Calculated properties

Cr3Si(111)/AlN(0001)A interface by r²SCAN+rVV10 with HSE06 band edges (remark: this method failed a lab check: a barrier's change between two metals on one substrate) -> n-type barrier height 2.73 eV, p-type barrier height 2.91 eV
NiSi(001)/InSe(0001) [P63/mmc] interface by r²SCAN+rVV10 with HSE06 band edges (remark: this method failed a lab check: a barrier's change between two metals on one substrate) -> n-type barrier height -0.26 eV, p-type barrier height 1.38 eV
SrPd5(10-10)/TiO2(101) [P42/mnm] interface by r²SCAN+rVV10 with HSE06 band edges (remark: this method failed a lab check: a barrier's change between two metals on one substrate) -> n-type barrier height 0.46 eV, p-type barrier height 2.91 eV
Pt2Si3(0001)/Cu2O(111) interface by r²SCAN+rVV10 with HSE06 band edges (remark: this method failed a lab check: a barrier's change between two metals on one substrate) -> n-type barrier height 1.07 eV, p-type barrier height 0.89 eV